PBEsol+DMFT predicts that the (100) facet of CoAu₈ in I4/mmm (8.7-Å-thick slab) (remark: not the ground state) has a largest screened d-shell local moment in the paramagnetic phase of 1.891 μ_B and a largest instantaneous d-shell magnetic moment of 1.966 μ_B. PBEsol+DMFT predicts that Sc₂Ru₃Ir in R3̄m has a largest screened d-shell local moment in the paramagnetic phase of 0.139 μ_B, a largest instantaneous d-shell magnetic moment of 1.555 μ_B and a quasiparticle mass renormalization of 1.159. PBEsol+DMFT gives V5S2Se4Te4 in P3m1 (on the lattice of Sn5S2Se4Te4) a largest screened d-shell local moment in the paramagnetic phase of 1.868 μ_B, a largest instantaneous d-shell magnetic moment of 2.364 μ_B and a quasiparticle mass renormalization of 2.846. PBEsol+DMFT gives W₂VSi₆ in Fmmm a largest screened d-shell local moment in the paramagnetic phase of 0.212 μ_B, a largest instantaneous d-shell magnetic moment of 1.802 μ_B and a quasiparticle mass renormalization of 1.129. PBEsol+DMFT predicts that Tl2MnSnTe4 in I-42m has a largest screened d-shell local moment in the paramagnetic phase of 4.799 μ_B and a largest instantaneous d-shell magnetic moment of 4.821 μ_B. PBEsol+DMFT predicts that Ge substituting for Al (next to 2 Co and 6 Fe) in FeCoAl2 in Pmma (1 in 16) (remark: doubtful: the result may owe much to the strain of another method's geometry) has a largest screened d-shell local moment in the paramagnetic phase of 0.816 μ_B and a largest instantaneous d-shell magnetic moment of 1.806 μ_B. PBEsol+DMFT predicts that a neutral Sc vacancy (V_Sc) in ScTi₂Co₃ in P4/mmm (periodic cell with 24 atoms) has a largest screened d-shell local moment in the paramagnetic phase of 0.408 μ_B and a largest instantaneous d-shell magnetic moment of 1.619 μ_B. PBEsol+DMFT predicts that MnFePtNi in Imm2 has a largest screened d-shell local moment in the paramagnetic phase of 3.188 μ_B and a largest instantaneous d-shell magnetic moment of 3.448 μ_B.